First-principles data

When Lu2CsF8 (Cmmm, #65) is calculated with HSE06, the maximum absolute local magnetic moment on F (atomic-sphere integration) is 0.47 μ_B.

When Ga2Ru3Sr (P6/mmm, #191) is calculated with PBEsol, the formation energy per atom is -0.1 eV per atom.

We ran r2SCAN on SrB2O4 (strontium metaborate) (P2_1/c, #14) (remark: without LO-TO splitting) and found that its maximum zone-center phonon frequency (no LO-TO splitting) is 1199 1/cm.

We ran GW (G0W0 from r2SCAN) on AuAsS (Pca21) and found that its calculated lowest direct bandgap is 1.22 eV, its quasi-particle pole strength at the valence band top is 0.75, its QP weight at the CBM is 0.77, its calculated band gap including spin-orbit coupling is 0.88 eV and its calculated lowest direct bandgap including spin-orbit interaction is 1.12 eV.

When the point defect H_{i} in AlReSi (P4/nmm, #129) is calculated with r2SCAN, the binding energy of an extra hydrogen atom to the host lattice is -1.60 eV, the relaxation volume of one H interstitial is 3.3 Å^3 and the net spin moment change of the simulation cell after inserting one hydrogen atom is 0.00 μ_B.

When PtNb6Ta5 (Immm, #71) is calculated with r2SCAN, the interband part of Im ε(ω) at a photon energy of 3 eV is 16 and the interband part of Im ε(ω) at a photon energy of 5 eV is 17.

We ran EAM (force field) on AuTiZr2 (P4/mmm, #123) and found that its elastic constant C44 is 45.10 GPa, its Poisson's ratio (Voigt–Reuss–Hill average) is 0.392, its polycrystalline longitudinal sound velocity is 4.244 km/s, its shear sound speed (polycrystalline) is 1.789 km/s and its θ_D from elastic constants is 218.6 K.

When p-type carriers in Zn(NO3)2 (zinc dinitrate) (R-3, #148) is calculated with r2SCAN+SOC (remark: The holes are so heavy that they may hop rather than move in bands, which the calculation assumes), the thermopower at 600 K for a doping level of 1e+18 cm⁻³ is 817 μV K⁻¹, the thermopower at 600 K for a doping level of 1e+19 cm⁻³ is 618 μV K⁻¹, the thermopower at 600 K for a doping level of 1e+20 cm⁻³ is 420 μV K⁻¹ and the thermopower at 600 K for a doping level of 1e+21 cm⁻³ is 220 μV K⁻¹.

We ran r2SCAN on Zn3WN4 (I-42m) and found that its calculated lowest direct bandgap including spin-orbit interaction is 2.56 eV.

We ran r2SCAN+rVV10 on C16H22O14P4Pr2 (P-1, #2) and found that its 24 component of the elastic stiffness tensor in Voigt notation is -1.0 GPa, its 25 component of the elastic stiffness tensor in Voigt notation is -6.8 GPa, its 26 component of the elastic stiffness tensor in Voigt notation is 4.3 GPa, its 34 component of the elastic stiffness tensor in Voigt notation is 15.5 GPa, its 35 component of the elastic stiffness tensor in Voigt notation is -5.4 GPa and its 36 component of the elastic stiffness tensor in Voigt notation is -0.3 GPa.

We ran r2SCAN on Sn3PdCa3Ge2 (P-62m, #189) and found that its Pd–Sn nearest-neighbor distance is 2.86 Å, its Sn–Ge nearest-neighbor distance is 2.88 Å and its Ca–Pd nearest-neighbor distance is 3.06 Å.

We ran r2SCAN on ZnRhCa4 (C2/c, #15) and found that its ω_p is 2.73 eV, its rms band velocity at the Fermi level is 3.83 ×10⁵ m/s, its figure of merit ρ_0λ is 26.9 ×10⁻¹⁶ Ω m², its lowest plasma frequency ω_p is 2.32 eV, its largest principal plasma frequency is 3.40 eV and its product of resistivity and electron mean free path along the most favourable axis is 18.6 ×10⁻¹⁶ Ω m².